DFT results

formula  space group  system  theory  cleavage energy Ecl [J/m²]
monoclinic Bi2Sb4Se3Te6  Cm, no. 8  2D sheet, 2-layer-thick film  r2SCAN+D3(BJ)  0.32
monoclinic W2NbS3Te3  Cm, no. 8  2D sheet, layer count 1  r2SCAN+rVV10  0.34